First-principles data

According to HSE06, as a correction to r²SCAN+rVV10, the (110) surface plane of In2SnTe in I-42d has a HSE06 ionization potential of the most stable surface of 4.72 eV and a surface HSE06 electron affinity of 4.18 eV.
According to HSE06 + SOC, holes in YScN2 in R-3m has a S at carrier concentration 1e+18 cm⁻³ and T = 300 K of 466 μV K⁻¹, a S at carrier concentration 1e+19 cm⁻³ and T = 300 K of 279 μV K⁻¹, a S at carrier concentration 1e+20 cm⁻³ and T = 300 K of 132 μV K⁻¹ and a S at carrier concentration 1e+21 cm⁻³ and T = 300 K of 36 μV K⁻¹.
According to r²SCAN, Mo6TiV2 in C2/m has a V_zz(Ti) of 0.47 ×10²¹ V/m², a Ti-site field-gradient asymmetry parameter of 0.46, a modulus of the titanium nuclear quadrupole coupling e²Qq/h of 2.82 MHz, a maximum titanium nuclear quadrupole resonance (NQR) frequency of 0.591 MHz, a V_zz(V) of 0.61 ×10²¹ V/m² and a V-site field-gradient asymmetry parameter of 0.87.
According to r²SCAN, B2Co2La2N3Y in I4/mmm has a L* value of 69, a CIELAB a* (+ red, − green) of 0.00, a yellowness (b*) of 5 and a CIE 1976 a,b chroma of 5.
At the HSE06+BSE level, H6LiLuRu in F-43m (remark: doubtful) shows a lowest direct exciton binding energy of 0.634 eV and a refractive index at 589 nm including excitonic effects of 2.432.
According to r²SCAN+D3(BJ), Kr in P63/mmc has a median optical transition energy of 13.61 eV.
According to r²SCAN, ordered In0.25Ga0.75N in P3m1 has an E_hull of 64 meV per atom, a crystal binding energy relative to isolated atoms of 4.21 eV per atom and a mass density of 6.37 g cm⁻³.
At the r²SCAN+U level, FeNpO6Tl in P-31c shows an abs(m_spin) on Fe (SOC) of 3.95 Bohr magnetons and an abs(m_spin) on Np (SOC) of 0.97 Bohr magnetons.
According to r²SCAN, the (001) surface plane of AlCu3Se4 in I-42m (terminated by half a plane of Cu over 2 Se) has a Δz of surface Cu (positive away from the slab center) of -2.31 Å.
According to r²SCAN, SrCa2WN4 in Pbca has a r.m.s. amplitude of vibration of tungsten parallel to the a axis at 298 K of 0.067 Å, an rms displacement of W along the b axis at 298 K of 0.065 Å, a u_rms of W along c at 298 K of 0.065 Å, a r.m.s. amplitude of vibration of nitrogen parallel to the a axis at 298 K of 0.099 Å, an rms displacement of N along the b axis at 298 K of 0.100 Å and a u_rms of N along c at 298 K of 0.100 Å.
According to r²SCAN, Au2SbSe in R-3m has a ρ × λ (worst axis) of 12.6 ×10⁻¹⁶ Ω m².
At the BEEF-vdW level, PdPt3Se8 in R-3m (on the lattice of Pt3PdS8) shows a calculated band gap of 0.0 eV.
According to HSE, Na6Be8O11 in P-1 has a calculated smallest direct band-gap energy E_g,dir of 5.39 eV and a calculated SOC-corrected band gap of 5.35 eV.
According to r²SCAN, Cu2Te2Se in P-1 has an occupation n_4p per Se atom of 4.6 and a normalized first moment of the occupied Se 4p projected density of states about E_F of -3.70 eV.
At the r²SCAN level, HoP5 in P21/m shows a centroid of the Ho-projected phonon DOS of 104 cm-1 and a centroid of the P-projected phonon DOS of 304 cm-1.
At the rev-vdW-DF2 level, neutral H at an interstitial site in S3Se5TaW3 in P3m1 (36-atom cell) shows a N(E) within ~0.4 eV of E_F of 0.168 states/eV per atom.